{"compound": "amorphous SiO2/HfO2 with an oxide layer of 75% Yb and 25% Mg", "method": "r2SCAN", "remark": "a learned potential made the glass", "threshold-voltage change (ΔVTH) [V]": -0.277, "extra thickness [Å]": 2.20, "energy per cation relative to the crystalline oxide [eV]": 0.157}
{"compound": "amorphous SiO2/largely crystalline HfO2 with an oxide layer of 75% Sc and 25% Ga", "method": "r2SCAN", "remark": "a learned potential made the glass", "threshold-voltage change (ΔVTH) [V]": -0.206, "extra thickness [Å]": 2.116, "energy per cation relative to the crystalline oxide [eV]": 0.262}